Simulation summary

* Cu2ZnI4 in P-42m: PET-OMat-S (machine-learned potential) wavenumber of the lowest-lying optical phonon at the Brillouin zone centre (negative if imaginary) 48.44 cm-1
* SnSe2O6 in P21/c, -1.2% biaxial strain parallel to (100): HSE wavenumber of the lowest-lying optical phonon at the Brillouin zone centre (negative if imaginary) 32.63 cm-1
* Sr3In2SnGe in Imm2: HSE wavenumber of the lowest-lying optical phonon at the Brillouin zone centre (negative if imaginary) 41.87 cm-1
* Ta5Pt in C2/m, +1.5% biaxial strain parallel to (100): SevenNet-0 (machine-learned potential) wavenumber of the lowest-lying optical phonon at the Brillouin zone centre (negative if imaginary) 47.71 cm-1
* AgAlSe2 in P3m1, +1.5% uniaxial deformation along [1-100]: r²SCAN wavenumber of the lowest-lying optical phonon at the Brillouin zone centre (negative if imaginary) 39.74 cm-1
* Ba3Al4O9 in R-3m: MACE-MPA-0+D3(BJ) (machine-learned potential) wavenumber of the lowest-lying optical phonon at the Brillouin zone centre (negative if imaginary) 56.06 cm-1
* BaSI in Immm: PET-MAD-S 1.6 (machine-learned potential) wavenumber of the lowest-lying optical phonon at the Brillouin zone centre (negative if imaginary) 43.02 cm-1
* HfTi2V6Mn3 in Immm, -2.4% biaxial strain in the (001) plane: GGA-PBEsol wavenumber of the lowest-lying optical phonon at the Brillouin zone centre (negative if imaginary) 136.4 cm-1
* K2SeCl4 in I4/mmm: HSE wavenumber of the lowest-lying optical phonon at the Brillouin zone centre (negative if imaginary) 54.92 cm-1
* rock-salt MgSe in Fm-3m, +3.6% uniaxial strain along [001]: GGA-PBEsol wavenumber of the lowest-lying optical phonon at the Brillouin zone centre (negative if imaginary) 115.5 cm-1, one-third of the trace of the high-frequency dielectric tensor 6.648, directionally averaged long-wavelength refractive index 2.578, double refraction (ne − no) 0.029 [measured: unstrained MgSe (rock salt, Fm-3m): refractive index 2.44 (at 589 nm); unstrained MgSe (rock-salt, Fm-3m): electronic permittivity 5.95]
* Fe5NiGa2 in I4/mmm, -1% biaxial strain parallel to (100): CHGNet 0.3.0 (machine-learned potential) wavenumber of the lowest-lying optical phonon at the Brillouin zone centre (negative if imaginary) -72.32 cm-1
* PbNb2GaSb2 in P-4m2, on the lattice of GeNb2GaSb2: GGA-PBEsol wavenumber of the lowest-lying optical phonon at the Brillouin zone centre (negative if imaginary) 89.60 cm-1
* ZrMo2O8 in C2/c, -2.4% strain along [010], no Poisson relaxation: r²SCAN wavenumber of the lowest-lying optical phonon at the Brillouin zone centre (negative if imaginary) 62.13 cm-1, one-third of the trace of the high-frequency dielectric tensor 4.641, directionally averaged long-wavelength refractive index 2.154
* Mo3Ni in Pm-3n: GGA-PBEsol wavenumber of the lowest-lying optical phonon at the Brillouin zone centre (negative if imaginary) 114.1 cm-1, electron-phonon coupling constant λ 1.127, electron mean free path (EMFP) at 300 K 1.984 nm
* ScCu4ZnAl2 in P4/mmm: MACE-MPA-0 (machine-learned potential) wavenumber of the lowest-lying optical phonon at the Brillouin zone centre (negative if imaginary) 61.18 cm-1
* Al4P2AsSb in Amm2, +0.75% biaxial strain in the (001) plane: r²SCAN wavenumber of the lowest-lying optical phonon at the Brillouin zone centre (negative if imaginary) 66.35 cm-1, κl,avg (300 K) 40.95 W/m·K, isotropic average of the lattice thermal conductivity tensor at 300 K in the absence of isotopic disorder 41.73 W/m·K
* ordered Hg0.75Zn0.25S0.75Te0.25 in Pm: SevenNet-0 (machine-learned potential) wavenumber of the lowest-lying optical phonon at the Brillouin zone centre (negative if imaginary) 24.43 cm-1
* ordered Mg0.5Hg0.5S0.75Se0.25 in P3m1, using the Mg2Cd2S3Se cell parameters: HSE wavenumber of the lowest-lying optical phonon at the Brillouin zone centre (negative if imaginary) 23.41 cm-1
* Nb4Au3 in P6/mmm, using the Nb4Cu3 cell parameters: r²SCAN wavenumber of the lowest-lying optical phonon at the Brillouin zone centre (negative if imaginary) 43.54 cm-1
* ordered In0.5Al0.5P0.5As0.5 in Pmm2, +2% biaxial strain parallel to (001): GGA-PBEsol wavenumber of the lowest-lying optical phonon at the Brillouin zone centre (negative if imaginary) 80.05 cm-1, κl,avg (300 K) 24.64 W/m·K, isotropic average of the lattice thermal conductivity tensor at 300 K in the absence of isotopic disorder 24.70 W/m·K
* Sc6Al2NO in Fm-3m: SevenNet-0 (machine-learned potential) wavenumber of the lowest-lying optical phonon at the Brillouin zone centre (negative if imaginary) -123.0 cm-1
* RuAsTe in P21/c: GGA-PBEsol wavenumber of the lowest-lying optical phonon at the Brillouin zone centre (negative if imaginary) 96.24 cm-1
* Au2In in Fd-3m: WC wavenumber of the lowest-lying optical phonon at the Brillouin zone centre (negative if imaginary) -60.18 cm-1
* BaIn4GeSi2 in P4/mmm: PET-OMat-S (machine-learned potential) (remark: doubtful: it relaxed to a cell whose proportions differ from the given one's by over 8%) wavenumber of the lowest-lying optical phonon at the Brillouin zone centre (negative if imaginary) 38.50 cm-1